First-principles data

PET-OMat-S (machine-learned potential) run on tetragonal Rh2NiGe (P4/mmm, #123) finished: frequency of the lowest Γ-point optical mode (negative values denote imaginary frequencies) = 102.5 cm^-1
HSE06 run on cubic TiSe2 (Fd-3m, #227) finished: frequency of the lowest Γ-point optical mode (negative values denote imaginary frequencies) = -63.05 cm^-1
LDA run on rhombohedral ordered PbGeS0.5Te1.5 (R3m, #160), +3.6% biaxial strain in the (0001) plane finished: frequency of the lowest Γ-point optical mode (negative values denote imaginary frequencies) = -55.83 cm^-1
r2SCAN+D3(BJ) run on WMo2TaSe8 (P3m1) finished: frequency of the lowest Γ-point optical mode (negative values denote imaginary frequencies) = 15.78 cm^-1
PET-MAD-S 1.6 (machine-learned potential) run on trigonal In3NSb2 (P3m1, #156) finished: frequency of the lowest Γ-point optical mode (negative values denote imaginary frequencies) = 28.31 cm^-1
r2SCAN+rVV10 run on trigonal ordered Hf0.5Ti0.5SeTe (P3m1, #156) finished: frequency of the lowest Γ-point optical mode (negative values denote imaginary frequencies) = 22.10 cm^-1
PBEsol run on rutile HfO2 (P42/mnm, #136), +1% biaxial strain in the (001) plane finished: frequency of the lowest Γ-point optical mode (negative values denote imaginary frequencies) = 96.97 cm^-1, orientation-averaged phonon thermal conductivity at 300 K = 23.92 W/mK, phonon thermal conductivity κ_ph in the plane normal to c at 300 K = 19.78 W/mK, lattice thermal conductivity parallel to c (300 K) = 32.20 W/mK, average κ_L at 300 K (isotopically pure) = 24.06 W/mK; vs measured: unstrained HfO2 (monoclinic, P21/c): thermal conductivity = 1.67 W/(m K) (311 K), thermal conductivity = 1.14 W/(m K); unstrained HfO2 (phase not stated): thermal conductivity = 1.14 W/(m K) (298 to 698 K)
r²SCAN run on Ti2Pt2Au2InAl (P-4m2) finished: frequency of the lowest Γ-point optical mode (negative values denote imaginary frequencies) = 31.18 cm^-1
PBEsol run on orthorhombic Zn2Al (Cmmm, #65) finished: frequency of the lowest Γ-point optical mode (negative values denote imaginary frequencies) = 92.09 cm^-1
SevenNet-0 (machine-learned potential) run on cubic Ba3ZnO (Pm-3m, #221), on the lattice of Ca3ZnO finished: frequency of the lowest Γ-point optical mode (negative values denote imaginary frequencies) = -161.2 cm^-1
PET-MAD-S 1.6 (machine-learned potential) run on tetragonal ordered Cd0.5Zn0.5SiAs2 (I-4, #82), +2% biaxial strain in the (100) plane finished: frequency of the lowest Γ-point optical mode (negative values denote imaginary frequencies) = 64.66 cm^-1
PET-MAD-S 1.6 (machine-learned potential) run on orthorhombic TaC (Cmcm, #63), on the lattice of TaB finished: frequency of the lowest Γ-point optical mode (negative values denote imaginary frequencies) = 120.2 cm^-1
r²SCAN run on monoclinic ordered BeSnP0.5As1.5 (C2, #5) finished: frequency of the lowest Γ-point optical mode (negative values denote imaginary frequencies) = 87.92 cm^-1
EAM (force field) run on TaAu5 (P-62m) finished: frequency of the lowest Γ-point optical mode (negative values denote imaginary frequencies) = 42.77 cm^-1
PET-OMAD-S (machine-learned potential) run on orthorhombic NbPt2 (Immm, #71) finished: frequency of the lowest Γ-point optical mode (negative values denote imaginary frequencies) = 101.9 cm^-1
r²SCAN run on TcPd2PtO6 (Cmmm) finished: frequency of the lowest Γ-point optical mode (negative values denote imaginary frequencies) = 106.9 cm^-1
PBEsol run on tetragonal MgZn2O3 (I4/mmm, #139), at 3 GPa finished: frequency of the lowest Γ-point optical mode (negative values denote imaginary frequencies) = 125.6 cm^-1, orientation-averaged phonon thermal conductivity at 300 K = 15.09 W/mK, phonon thermal conductivity κ_ph in the plane normal to c at 300 K = 16.38 W/mK, average κ_L at 300 K (isotopically pure) = 15.33 W/mK
LDA run on tetragonal CsRbK2OI2 (I4mm, #107) finished: frequency of the lowest Γ-point optical mode (negative values denote imaginary frequencies) = 35.10 cm^-1
r²SCAN run on trigonal SrMg2N2 (P-3m1, #164), -1% biaxial strain in the (0001) plane finished: frequency of the lowest Γ-point optical mode (negative values denote imaginary frequencies) = 140.2 cm^-1, orientation-averaged phonon thermal conductivity at 300 K = 12.51 W/mK, phonon thermal conductivity κ_ph in the plane normal to c at 300 K = 14.26 W/mK, lattice thermal conductivity parallel to c (300 K) = 9.023 W/mK, average κ_L at 300 K (isotopically pure) = 12.75 W/mK
HSE06 run on hexagonal SrAg5 (P6/mmm, #191), -3% biaxial strain in the (11-20) plane finished: frequency of the lowest Γ-point optical mode (negative values denote imaginary frequencies) = 51.00 cm^-1
PBEsol run on Sr2LaTaO6 (R-3) finished: frequency of the lowest Γ-point optical mode (negative values denote imaginary frequencies) = 77.85 cm^-1, average electronic part of the relative permittivity = 4.477, directionally averaged long-wavelength refractive index = 2.116, birefringence n_∥ − n_⊥ relative to the optic axis = -0.025
HSE06 run on Rh2CuAl3 (Cmmm) finished: frequency of the lowest Γ-point optical mode (negative values denote imaginary frequencies) = 75.51 cm^-1
r²SCAN run on Nb2Sn (Cmmm), on the lattice of Hf2Sn finished: frequency of the lowest Γ-point optical mode (negative values denote imaginary frequencies) = 74.84 cm^-1
r²SCAN run on rhombohedral ordered Cd0.5Zn0.5Te (R3m, #160) finished: frequency of the lowest Γ-point optical mode (negative values denote imaginary frequencies) = 35.27 cm^-1